Computed values

Calculations on Y4AgAuZn2 (No. 25) with SOGGA yield a cell volume of 176.2 Å³ and a number of formula units Z of 1.
With DFT-PBEsol, we obtain for CaMg2Sb2 (No. 164) a unit cell volume (Z = 1) of 139.3 Å³ and a volume per atom of 27.86 Å³.
With DFT-r2SCAN, we obtain for Ni2HgIn9 (No. 191) a unit cell volume (Z = 1) of 279.7 Å³ and a volume per atom of 23.31 Å³.
Calculations on BaAg2AlTe4 (No. 121) with r2SCAN+rVV10 yield a unit-cell volume of 499.2 Å³ and a number of atoms in the cell of 16.
Calculations on NaCl-type holmium antimonide with SevenNet-l3i5 (machine-learned potential) yield a unit cell volume (8 atoms) of 236.1 Å³.
Calculations on YCoTi2N4 (No. 11) with DFT-r2SCAN yield a unit-cell volume of 163.4 Å³, a number of formula units Z of 2 and a volume per atom of 10.21 Å³.
With DFT-PBEsol, we obtain for LiBiO3 (R-3c) a unit-cell volume (hexagonal axes) of 359.7 Å³ and a number of atoms in the cell of 30.
With DFT-r2SCAN, we obtain for ScV2B6 (P6/mmm) a unit-cell volume (9 atoms) of 75.60 Å³.
With HSE06+D3, we obtain for CSe2 (P42/mnm) a cell volume V of 214.3 Å³ and a number of atoms in the cell of 6.
With DFT-PBEsol, we obtain for Sc3AlN4 (No. 166) a unit cell volume (hexagonal axes, 24 atoms) of 250.5 Å³.
Calculations on RbAg2AuS2 (C2/m) with HSE12 yield a cell volume V (Z = 2) of 371.6 Å³ and a volume per atom of 30.96 Å³.
Calculations on Pd4BiSb12 (No. 1) with DFT-r2SCAN yield a unit cell volume (17 atoms) of 434.4 Å³ and a volume per atom of 25.55 Å³.